First-principles data

TiTa2P in Cmcm was studied in DFT-r2SCAN, where its energy of formation equals -0.7 eV per atom.
TaCrIr2 in P4/mmm was studied in DFT-r2SCAN, where its energy of formation equals -0.5 eV per atom.